Crystal, Space group, Method, Result
CoSnTi, "F4̄3m, #216", BLYP, unit cell volume 219.7 Å³; number of atoms in the cell 12
AlCsTe₂, "C2/c, #15", DFT (r2SCAN), unit cell volume 674.0 Å³; number of formula units Z 4; volume per atom 42.13 Å³
Ru₂TiV, "P4/mmm, #123", DFT-PBEsol, unit cell volume 54.36 Å³; number of atoms in the cell 4; volume per atom 13.59 Å³
La₂Sb₃V₅, "R3m, #160", r2SCAN+rVV10, unit cell volume (hexagonal axes) 2670 Å³; number of atoms in the cell 120
L21 GaMnNi₂, -, DFT-PBEsol, unit cell volume (16 atoms) 186.2 Å³
F₆GaPt, "C2/m, #12", rVV10, unit cell volume (Z = 2) 212.4 Å³
Al₄Nb₂Y, "I4/mmm, #139", DFT-PBEsol, unit cell volume 254.6 Å³; number of atoms in the cell 14
O₆Pb₂SnTi, "Amm2, #38", MACE-MPA-0 (machine-learned potential), unit cell volume 274.9 Å³; number of atoms in the cell 20
As₃In₄Sb, "P3m1, #156", PET-OMat-S (machine-learned potential), unit cell volume 251.1 Å³; number of atoms in the cell 8; volume per atom 31.39 Å³
Mo₄Se₃Te₅, "R3m, #160", r2SCAN+rVV10, unit cell volume (hexagonal axes) 859.0 Å³; number of formula units Z 3
MoN₄VZr₂, "P4mm, #99", MACE-MPA-0 (machine-learned potential), unit cell volume 89.84 Å³; number of formula units Z 1; volume per atom 11.23 Å³
Cd₄Hg₂SSe₅, "P3m1, #156", DFT-PBE, unit cell volume 354.6 Å³; number of formula units Z 1